VNiSi (F-43m) / PBEsol / cell volume: 159.2 Å³ / number of atoms in the cell: 12 / volume per atom: 13.27 Å³
orthorhombic CuSe / r2SCAN+rVV10 / cell volume: 469.9 Å³ / number of formula units Z: 12
Bi4 O7 (#2) / r2SCAN+rVV10 / cell volume: 337.9 Å³ / number of formula units Z: 2
Be17 Ta2 (#166) / r2SCAN / cell volume (hexagonal axes): 499.3 Å³ / number of atoms in the cell: 57